| formula | space group | functional | result |
|---|---|---|---|
| CoTi$_{2}$ | Fm$\bar{3}$m | PBEsol | calculated density 5.484 g cm⁻³; mean nearest-neighbor separation 2.478 Å; unit cell dimension a 5.722 Å; ⟨d⟩ from the Ti site to its 4 NNs 2.478 Å |
| (NHCl$_{2}$)(Cl$_{2}$) | C2/m | r2SCAN+D3 | heat of formation 0.02 eV per atom |